First-principles data

Within r²SCAN+rVV10, Sr2HfS3 (P63/mmc) is found to have a shear modulus of elasticity of 49 GPa and a Young's modulus (Y) of 123 GPa. Within r²SCAN+rVV10, I4mm BaSrTi2O6(100) [perovskite (110)] on R-3 CaSnO3(10-14) is found to have a separation work of 1.63 J/m², a shortest nearest-neighbour distance across the interface of 1.97 Å and a dipole-induced potential shift at the interface of -0.50 eV. CaLaPd8B2 (#191) was studied in DFT-r2SCAN, where its stiffness matrix element C11 equals 227 GPa, its stiffness matrix element C12 equals 110 GPa, its stiffness matrix element C13 equals 84.3 GPa, its stiffness matrix element C33 equals 260 GPa and its stiffness matrix element C44 equals 43.8 GPa. Cu2NpRuO8 (#65) was studied in r²SCAN+U, where its E above hull equals 32 meV atom⁻¹, its crystal density equals 7.35 g/cm3 and its ΔHf (incl. SOC) equals -1.625 eV/atom. SrRhZn2Ga (#123) was studied in DFT-r2SCAN, where its electronic DOS at the Fermi energy equals 0.36 per eV per atom. NaPmS2 (#166) was studied in r²SCAN shifted to the HSE06 gap (remark: 4f levels left out), where its optical absorption edge at 1 μm⁻¹ (direct transitions only) equals 3.79 eV, its calculated blueshift of the absorption onset from the bandgap equals 0.69 eV, its optical absorption edge at 10 μm⁻¹ (direct transitions only) equals 3.82 eV, its absorption coefficient at 589 nm from direct transitions equals 0.00 per μm and its theoretical maximum power conversion efficiency of a 0.5 μm thick solar cell from direct absorption equals 0.2 %. ZnP2O6 (zinc metaphosphate) (#9) was studied in DFT-HSE06, where its electronic dielectric constant equals 2.41, its real part of the refractive index equals 1.55, its linear birefringence equals 0.006, its below-gap reflectance equals 0.047 and its electronic contribution to the polarizability equals 9.12 Å³ per formula unit. Measurements on ZnP2O6 (amorphous) find a refractive index of 1.526 (at 546.06 nm, melt-quenched glass). RbPtTeO6 (#149) was studied in DFT-r2SCAN, where its average Bader charge of Rb equals 0.92 e, its average Bader charge of Pt equals 1.82 e, its average Bader charge of Te equals 3.31 e and its average Bader charge of O equals -1.01 e.